Simulation summary

- LaZn11Ga (space group C2/m): DFT (r2SCAN) plasma energy ħω_p 5.62 eV, Fermi velocity vF (rms) 9.10 ×10⁵ m/s, interconnect figure of merit ρλ 15.2 ×10⁻¹⁶ Ω m², ωp,min 5.00 eV, Drude plasma energy (maximum over directions) 6.68 eV, ρλ product along the best axis 11.3 ×10⁻¹⁶ Ω m²
- monoclinic InAu₆Y (space group #12): DFT (r2SCAN) plasma energy ħω_p 5.05 eV, Fermi velocity vF (rms) 7.67 ×10⁵ m/s, interconnect figure of merit ρλ 15.7 ×10⁻¹⁶ Ω m², ωp,min 4.29 eV, Drude plasma energy (maximum over directions) 5.49 eV, ρλ product along the best axis 13.7 ×10⁻¹⁶ Ω m²
- tetragonal Zn₄Au₅Sc (space group #123): DFT (r2SCAN) plasma energy ħω_p 6.78 eV, Fermi velocity vF (rms) 9.81 ×10⁵ m/s, interconnect figure of merit ρλ 10.9 ×10⁻¹⁶ Ω m², ωp,min 5.21 eV, Drude plasma energy (maximum over directions) 7.45 eV, ρλ product along the best axis 9.22 ×10⁻¹⁶ Ω m²
- orthorhombic AlMnSr₂Se₅ (space group #36): r²SCAN+rVV10 plasma energy ħω_p 1.35 eV, Fermi velocity vF (rms) 2.11 ×10⁵ m/s, interconnect figure of merit ρλ 63.2 ×10⁻¹⁶ Ω m², ωp,min 1.15 eV, Drude plasma energy (maximum over directions) 1.56 eV, ρλ product along the best axis 47.8 ×10⁻¹⁶ Ω m²
- tetragonal HfScAs₂ (space group #141): DFT (r2SCAN) plasma energy ħω_p 4.78 eV, Fermi velocity vF (rms) 6.67 ×10⁵ m/s, interconnect figure of merit ρλ 15.4 ×10⁻¹⁶ Ω m², ωp,min 4.09 eV, Drude plasma energy (maximum over directions) 5.08 eV, ρλ product along the best axis 14.3 ×10⁻¹⁶ Ω m²
- orthorhombic Pd₂CuS₄ (space group #65): DFT (r2SCAN) plasma energy ħω_p 2.36 eV, Fermi velocity vF (rms) 4.67 ×10⁵ m/s, interconnect figure of merit ρλ 49.8 ×10⁻¹⁶ Ω m², ωp,min 0.81 eV, Drude plasma energy (maximum over directions) 3.85 eV, ρλ product along the best axis 21.1 ×10⁻¹⁶ Ω m²
- tetragonal Zn₂Pt₉W (space group #123): DFT (r2SCAN) plasma energy ħω_p 3.48 eV, Fermi velocity vF (rms) 3.39 ×10⁵ m/s, interconnect figure of merit ρλ 15.4 ×10⁻¹⁶ Ω m², ωp,min 2.54 eV, Drude plasma energy (maximum over directions) 3.87 eV, ρλ product along the best axis 12.6 ×10⁻¹⁶ Ω m²
- tetragonal Pt₇ScSr₂P₃ (space group #119): DFT (r2SCAN) plasma energy ħω_p 2.47 eV, Fermi velocity vF (rms) 3.75 ×10⁵ m/s, interconnect figure of merit ρλ 31.6 ×10⁻¹⁶ Ω m², ωp,min 1.27 eV, Drude plasma energy (maximum over directions) 2.89 eV, ρλ product along the best axis 23.3 ×10⁻¹⁶ Ω m²
- hexagonal ZnCuRh₂Sr₄ (space group #187): r²SCAN+rVV10 plasma energy ħω_p 2.87 eV, Fermi velocity vF (rms) 3.75 ×10⁵ m/s, interconnect figure of merit ρλ 26.6 ×10⁻¹⁶ Ω m², ωp,min 2.59 eV, Drude plasma energy (maximum over directions) 3.00 eV, ρλ product along the best axis 23.0 ×10⁻¹⁶ Ω m²
- orthorhombic GaSc₂As (space group #63): DFT (r2SCAN) plasma energy ħω_p 2.83 eV, Fermi velocity vF (rms) 3.74 ×10⁵ m/s, interconnect figure of merit ρλ 25.6 ×10⁻¹⁶ Ω m², ωp,min 1.50 eV, Drude plasma energy (maximum over directions) 3.45 eV, ρλ product along the best axis 17.9 ×10⁻¹⁶ Ω m²
- monoclinic PdNi₃Zr₂HfAs₄ (space group #6): DFT (r2SCAN) plasma energy ħω_p 1.01 eV, Fermi velocity vF (rms) 2.39 ×10⁵ m/s, interconnect figure of merit ρλ 124 ×10⁻¹⁶ Ω m², ωp,min 0.79 eV, Drude plasma energy (maximum over directions) 1.15 eV, ρλ product along the best axis 93.1 ×10⁻¹⁶ Ω m²
- tetragonal Al₃Pt₂Ru (space group #123): DFT (r2SCAN) plasma energy ħω_p 5.84 eV, Fermi velocity vF (rms) 9.12 ×10⁵ m/s, interconnect figure of merit ρλ 13.5 ×10⁻¹⁶ Ω m², ωp,min 3.94 eV, Drude plasma energy (maximum over directions) 6.58 eV, ρλ product along the best axis 10.5 ×10⁻¹⁶ Ω m²
- V5W5Mo2 (space group C2/m): DFT (r2SCAN) plasma energy ħω_p 6.00 eV, Fermi velocity vF (rms) 5.73 ×10⁵ m/s, interconnect figure of merit ρλ 8.42 ×10⁻¹⁶ Ω m², ωp,min 5.70 eV, Drude plasma energy (maximum over directions) 6.18 eV, ρλ product along the best axis 7.89 ×10⁻¹⁶ Ω m²
- trigonal Co₈Nb₃Mg (space group #156): DFT (r2SCAN) plasma energy ħω_p 2.56 eV, Fermi velocity vF (rms) 1.86 ×10⁵ m/s, interconnect figure of merit ρλ 15.6 ×10⁻¹⁶ Ω m², ωp,min 2.28 eV, Drude plasma energy (maximum over directions) 2.69 eV, ρλ product along the best axis 14.8 ×10⁻¹⁶ Ω m²
- orthorhombic In₄Ir₂Sc₅ (space group #55): DFT (r2SCAN) plasma energy ħω_p 3.12 eV, Fermi velocity vF (rms) 4.19 ×10⁵ m/s, interconnect figure of merit ρλ 23.4 ×10⁻¹⁶ Ω m², ωp,min 2.37 eV, Drude plasma energy (maximum over directions) 4.19 eV, ρλ product along the best axis 15.3 ×10⁻¹⁶ Ω m²
- cubic Zr₃HfP₄ (space group #221): DFT (r2SCAN) plasma energy ħω_p 6.56 eV, Fermi velocity vF (rms) 8.19 ×10⁵ m/s, interconnect figure of merit ρλ 9.71 ×10⁻¹⁶ Ω m²